DFT results

RbCrF$_{3}$ [P3$_{1}$21], transition: Curie by r2SCAN+U fit to orders, Monte Carlo -> Curie temperature from energy mapping 77 K